orthorhombic Pt2CuSn intermetallic (Pmmn, No. 59) by DFT-r2SCAN => DOS at the Fermi level (SOC included) 0.30 per eV per atom
hexagonal Sr3SbBO3 (P6_3/mmc, No. 194), H in an interstitial position, in the growth that favours it most by r²SCAN with HSE06 band edges => defect formation energy with EF halfway between the VBM and CBM 1.62 eV
hexagonal scandium zirconium manganese arsenide Sc3Zr3MnAs2 (P-62m, No. 189) by DFT-r2SCAN => CIELAB lightness L* 76, a* -1, colour coordinate b* 5, CIE 1976 a,b chroma 5
hexagonal zirconium beryllium silicide ZrBeSi (P6_3/mmc, No. 194) by DFT-r2SCAN => unscreened Drude ħω_p 2.67 eV, lowest plasmon energy ħω_pl 18.16 eV, solar absorptivity of the opaque material 46 %, luminous transmittance of a 10 nm thick film 23 %, width of the hyperbolic frequency range 0.00 eV, average interband ε₂ between 800 and 2500 nm 35
ilmenite-type zinc metastannate (R-3, No. 148), Rh incorporated on the Zn sublattice, 1 in 8 by DFT-r2SCAN (remark: doubtful: a missing or small moment may come from starting with too little spin, or none) => average distance from the impurity site to the 6 nearest atoms 2.106 Å
C10H12La2O16 (P21/c), N on O's site, site 4e at 0.03 0.7 0.1, in equilibrium with the phases into which the crystal would decompose by r²SCAN+rVV10 with HSE06 band edges => formation energy (charge +1, Fermi level at VBM) -0.60 eV, formation energy (charge 0, Fermi level at VBM) 1.82 eV, formation energy (charge -1, Fermi level at VBM) 5.17 eV
Y4MgAuZn2 (R-3m) by DFT-r2SCAN => bulk modulus K 65 GPa
orthorhombic thallium indium iodide TlInI2 (Amm2, No. 38) by r²SCAN+rVV10 => number of 5p electrons per iodine atom in filled states 5.2, occupied I 5p band centre relative to the VBM -2.14 eV
orthorhombic thallium pentasulfide (P2_12_12_1, No. 19) by r²SCAN+rVV10 => E_hull 0.0 meV per atom, crystal binding energy relative to isolated atoms 3.07 eV per atom, density 5.25 g/cm³, spin-orbit-corrected formation energy per atom -0.158 eV per atom; vs lab value: density 5.19 g/cm³ (orthorhombic)
kaliochalcite (KCu2H3S2O10) by r²SCAN and HSE06 (remark: has imaginary modes) => high-frequency dielectric constant 2.75, refractive index (RI) 1.66, birefringence 0.091, normal-incidence reflectivity from ε∞ 0.061, electronic polarisability 16.7 Å³ per formula unit, highest infrared-active longitudinal optical mode frequency 3559 cm⁻¹
orthorhombic lanthanum gold gallium oxide La4AuGaO (Cmcm, No. 63) by DFT-r2SCAN => imaginary part of the interband dielectric function at 3 eV 7.9, imaginary part of the interband dielectric function at 5 eV 4.6
monoclinic InGa2AlSb2As2 (Cm, No. 8), -2% uniaxial strain along [001] by DFT-PBEsol => lowest optical phonon frequency at Γ (imaginary shown as negative) 43.12 cm⁻¹
triclinic aluminum tin oxide Al2Sn4O11 (P-1, No. 2) by SevenNet-0+D3(BJ) (machine-learned potential) => formation energy per atom -2.06 eV per atom
tetragonal Tb5Tl3 intermetallic (I4/mcm, No. 140), (110)-oriented surface, terminated by a half layer of Tb, with Tb2Tl2 beneath by DFT-r2SCAN => workfunction 3.31 eV
monoclinic Ir3PdSn4 intermetallic (P2/m, No. 10) by DFT-r2SCAN => unscreened Drude ħω_p 5.97 eV, smallest principal value of unscreened ħω_p 4.48 eV, lowest plasmon energy ħω_pl 15.91 eV, Q_LSP (−ε′/ε″) at 633 nm 0.45, solar absorptivity of the opaque material 39 %, luminous transmittance of a 10 nm thick film 32 %
ZrGeTe3Se (Cmc21) by r²SCAN+rVV10 => hole density-of-states effective mass 0.82 m₀, VB effective density of states at 300 K 1.9e+19 per cm³, splitting of the top two valence bands 0.00 eV
Pm-3m K3OI(100) on I4/mmm Sr4As2O(001) by r²SCAN+rVV10 => work of separation 0.971 J/m^2, minimum atom–atom distance between film and substrate 2.31 Å, interface dipole potential -1.95 eV
In0.6875Ga0.3125P/In0.3125Ga0.6875As0.1875P0.8125 on GaAs(001) by HSE06 + spin-orbit coupling => conduction band offset ΔEc (positive if lower in In0.6875Ga0.3125P) 0.180 eV, valence band offset ΔEv (positive if lower in In0.3125Ga0.6875As0.1875P0.8125) -0.060 eV, computed band gap of In0.6875Ga0.3125P 1.670 eV, computed band gap of In0.3125Ga0.6875As0.1875P0.8125 1.790 eV
ZnCu2GeSe4 (I-4) by DFT (LDA) => spectral reflectance at 589 nm 27.65 %, RI at 589 nm 2.941, optical extinction coefficient at a wavelength of 589 nm 0.853, RI at 193 nm 2.080, optical extinction coefficient at a wavelength of 193 nm 2.312
NaH4WNS4 (I-4) by PET-MAD-S 1.6+D3(BJ) (machine-learned potential) (remark: without LO-TO splitting) => maximum zone-center phonon frequency (no LO-TO splitting) 3242 cm⁻¹
monoclinic nickel rhodium silicide Ni3RhSi4 (P2_1/m, No. 11), (012)-oriented surface, no spin by RPBE => surface energy σ 1.34 J/m^2
monoclinic LuSbI6 (C2, No. 5), +2% biaxial strain in the (001) plane, other dimensions held by RS-DDH => computed smallest valence-to-conduction band gap at the same k-point 3.614 eV
cubic cesium silver actinium chloride Cs2AgAcCl6 (Fm-3m, No. 225) by r²SCAN+rVV10 => atomic volume 33.7 Å³ per atom
cubic barium zinc phosphide BaZn3P3 (Pm-3n, No. 223) by DFT-r2SCAN => mean Bader atomic volume of barium 28.2 Å³, mean Bader atomic volume of zinc 14.5 Å³, mean Bader atomic volume of phosphorus 26.1 Å³
hexagonal Nb2IrGa3 intermetallic (P6_3/mmc, No. 194) by DFT-r2SCAN => average Nb Bader charge 0.85 e, average Ir Bader charge -1.67 e, average Ga Bader charge -0.01 e
monoclinic copper(I) oxide (P2_1/m, No. 11), mobile electrons by HSE06 + spin-orbit coupling => max. power factor/τ (Seebeck magnitude ≥ 100 μV/K, T = 300 K) 2.0 ×10¹⁰ W/(m K² s), max. power factor/τ (Seebeck magnitude ≥ 100 μV/K, T = 600 K) 8.0 ×10¹⁰ W/(m K² s)
cubic barium zirconium titanium sulfide Ba2ZrTiS6 (Fm-3m, No. 225) by DFT-PBEsol => polycrystalline longitudinal elastic wave velocity vl 5.526 km/s, transverse sound velocity vt of the polycrystalline aggregate 3.037 km/s, θD from elastic constants 354.3 K
monoclinic calcium cerium iodide CaCe2I6 (C2/m, No. 12) by r²SCAN+rVV10 => me* along b 12 m₀
TaSi2 contact on Si(001), with segregated Bi by DFT-r2SCAN => interface energy 1.69 J/m^2
tetragonal lanthanum palladium oxide La2Pd2O5 (P4_2/m, No. 84) by DFT-r2SCAN => formation energy per atom -2.40 eV per atom
hexagonal NbVCP (P-6m2, No. 187) by DFT-r2SCAN => unscreened Drude ħω_p 4.10 eV, smallest principal value of unscreened ħω_p 4.04 eV, lowest plasmon energy ħω_pl 22.37 eV, solar absorptivity of the opaque material 44 %, luminous transmittance of a 10 nm thick film 24 %, width of the hyperbolic frequency range 0.00 eV
Sc4SbTe3 (Cmmm) by r²SCAN+rVV10 => volume-specific absorption cross-section σ_abs/V of a small sphere in H₂O (400–700 nm) 15 μm²/μm³, volume-specific absorption cross-section σ_abs/V of a small sphere in H₂O (700–1350 nm) 18 μm²/μm³